Simulation summary

Crystal; Space group; Method; Remark; Magnetic moment per atom [μB per atom]
Mn-Fe compound Mn₅Fe; Cmmm; PBEsol+SOC; doubtful: the run may have ended in a false, metastable or unconverged electronic or spin state; 0.01
InVF6; P-31c; r2SCAN+U; -; 0.25
Tl₂VF₄ (thallium vanadium fluoride); I4/mmm; r2SCAN+U; -; 0.00
MnV₃Cl₈ (manganese vanadium chloride); P3̄m1; r2SCAN+U+rVV10; -; 0.00